Ag₉Pt [Pmmm, #47]
functional: r²SCAN+SOC
cell volume: 169.8 Å³
number of atoms in the cell: 10

WGeSi [Cmmm]
functional: HSE06 hybrid DFT
cell volume: 169.8 Å³
number of formula units Z: 4

Ta₂Co₃Sn [P6₃/mmc, #194]
functional: DFT (PBEsol)
cell volume (12 atoms): 165.8 Å³
volume per atom: 13.82 Å³

Fe₃NS₂ [P1, #1]
functional: r2SCAN meta-GGA
cell volume: 186.2 Å³
number of atoms in the cell: 12

alpha-Sn
functional: PET-OMAD-S (machine-learned potential)
cell volume: 278.4 Å³
number of atoms in the cell: 8

W₂MoCl₆ [Cmce, #64]
functional: r²SCAN+rVV10
cell volume: 1774 Å³
number of formula units Z: 8

MgO₃ [Aea2, #41]
functional: r2SCAN meta-GGA
cell volume (16 atoms): 148.7 Å³

In₂AlN₃ [Cmc2₁, #36]
functional: r2SCAN meta-GGA
cell volume: 326.2 Å³
number of atoms in the cell: 24